Calculations on RuPd$_7$Pt$_4$ (space group P-3m1, No. 164) with DFT-r2SCAN yield a computed band gap including spin-orbit coupling of 0.00 eV.
Calculations on electrons in Y2MgF8 (space group C2/m) with HSE06+SOC yield a thermoelectric power (TEP) at 300 K with doping of 1e+18 per cubic centimetre of -429 μV/K, a thermoelectric power (TEP) at 300 K with doping of 1e+19 per cubic centimetre of -239 μV/K, a thermoelectric power (TEP) at 300 K with doping of 1e+20 per cubic centimetre of -79 μV/K and a thermoelectric power (TEP) at 300 K with doping of 1e+21 per cubic centimetre of -34 μV/K.
With DFT-r2SCAN, we obtain for Rb$_2$ScF$_5$ (space group C2/m, No. 12) a formation energy per atom of -3.70 eV/atom.
With r2SCAN+rVV10, we obtain for CSb$_3$ (space group C2/m, No. 12) an atomic volume of 26.3 Å³ per atom.
With r2SCAN and r2SCAN+rVV10, we obtain for TeSe (space group P1, No. 1) (remark: signs depend on the cell's orientation) an electronic contribution to the electro-optic coefficient r11 of -7.89 pm/V, an electronic contribution to the electro-optic coefficient r62 of 6.09 pm/V, an electronic contribution to the electro-optic coefficient r21 of 5.84 pm/V, an electronic contribution to the electro-optic coefficient r22 of 0.86 pm/V, an electronic contribution to the electro-optic coefficient r63 of -1.05 pm/V and an electronic contribution to the electro-optic coefficient r23 of -0.04 pm/V.
With r2SCAN+rVV10, we obtain for Y$_4$PBr$_6$ (space group Pbam, No. 55) a formation energy per atom of -1.98 eV/atom.
Calculations on electron carriers in ZrGeTe$_3$Se (space group Cmc2$_1$, No. 36) with HSE06+SOC yield a thermoelectric power (TEP) at 900 K with doping of 1e+18 per cubic centimetre of -404 μV/K, a thermoelectric power (TEP) at 900 K with doping of 1e+19 per cubic centimetre of -448 μV/K, a thermoelectric power (TEP) at 900 K with doping of 1e+20 per cubic centimetre of -259 μV/K and a thermoelectric power (TEP) at 900 K with doping of 1e+21 per cubic centimetre of -89 μV/K.
With DFT-PBEsol, we obtain for tetragonal strontium tungstate a computed E$_g$ (direct) of 4.342 eV.
Calculations on a Si-on-Al substitution in In$_2$AlSb$_3$ (space group I-4m2, No. 119) with r2SCAN+rVV10 with HSE06 band edges yield a charge-state transition level (+1/0) referenced to the VBM of 0.92 eV and a charge-state transition level (+1/0) under the CBM of 0.01 eV.
With DFT-r2SCAN, we obtain for YO$_2$ (space group P-1, No. 2) a bulk elastic modulus of 133 GPa.
With r2SCAN with HSE06 band edges, we obtain for F on Se's site in Cu2GaAlSe2S2 (space group C2) (in the growth that favours it most) (remark: further charges may be stable) a formation energy (charge +1, Fermi level at VBM) of 1.05 eV, a formation energy (charge 0, Fermi level at VBM) of 2.24 eV and a formation energy (charge -1, Fermi level at VBM) of 3.23 eV.
With DFT-r2SCAN, we obtain for HfNbO4 (space group I41md) a mean on-site interatomic force constant (IFC) for Hf of 315 N/m, a mean on-site interatomic force constant (IFC) for Nb of 301 N/m and a mean on-site interatomic force constant (IFC) for O of 187 N/m.
Calculations on Mg on Cu's site in Cu6TaNbSe8 (space group F-43m) (in the growth that favours it most) with r2SCAN with HSE06 band edges (remark: further charges may be stable) yield a ΔH$_f$ (E$_F$ = E$_{VBM}$ + E$_g$/2) of 1.48 eV.
Calculations on electron carriers in type-II clathrate germanium with r2SCAN+SOC (remark: The undoped crystal's own electrons and holes change the coefficient by 10 μV/K or more up to 10¹⁸ per cm³ at 900 K, and the second set's often at heavier doping and lower temperature too. Those values hang on the gap, and on giving electrons and holes the same relaxation time. r2SCAN usually makes a gap too narrow. In the DFT code and without spin-orbit coupling, HSE06 gives these bands a gap of 1.43 eV) yield a peak thermoelectric power factor per relaxation time at 300 K of 7.1 ×10¹⁰ W/(m K² s), a peak thermoelectric power factor per relaxation time at 600 K of 19 ×10¹⁰ W/(m K² s) and a peak thermoelectric power factor per relaxation time at 900 K of 33 ×10¹⁰ W/(m K² s).
With DFT-PBEsol, we obtain for Tl$_4$MnPbF$_{12}$ (space group R-3m, No. 166) (pressurized to 6 GPa) an atomic volume of 14.7 Å³ per atom.
Calculations on Y$_3$As$_2$ (space group Pnma, No. 62) with r2SCAN+rVV10 yield a magnetization M of 0.00 Bohr magnetons per atom.